Computed values

r2SCAN predicts that Y4PtSn8 (space group Pmm2, no. 25) has a unscreened plasma energy of free electrons of 3.79 eV, a least unscreened plasma energy over polarisations of 2.17 eV, a lowest plasmon of 13.66 eV, a sunlight absorbed by an opaque piece of 41 %, a daylight through a 10 nm film of 22 % and a width of hyperbolic range of 0.00 eV. r2SCAN gives Sr2Ag2Ge (space group C2/m, no. 12) a reflectance (450 nm) of 44 %, a reflectance (550 nm) of 53 %, a reflectance (633 nm) of 53 % and a reflectance (650 nm) of 53 %. HSE06 gives platinum(II) sulfate (PtSO4) (space group Ibam, no. 72) a theoretical layer band gap of 3.24 eV. r2SCAN+rVV10 predicts that a-HfO2-MgO-La2O3 (molar ratio 56.4:41:2.6) (remark: a learned potential made the glass) has a mean Born charge (Hf) of 4.78 e, a mean Born charge (La) of 4.20 e, a mean Born charge (Mg) of 2.09 e and a mean Born charge (O) of -2.34 e. r2SCAN gives CuWO3 (space group C2/m, no. 12) a formation energy of -1.61 eV per atom. r2SCAN gives triple perovskite barium cobalt tantalate a density of 7.91 g/cm³, an energy above competing phases of -25 meV/atom and a cohesive energy of 6.54 eV/atom. r2SCAN predicts that Nb3Pt4Ga2 (space group C2/m, no. 12) has a formation energy of -0.75 eV per atom. r2SCAN predicts that YNiAu (space group C2/m) has a theoretical band gap with spin-orbit coupling of 0.00 eV.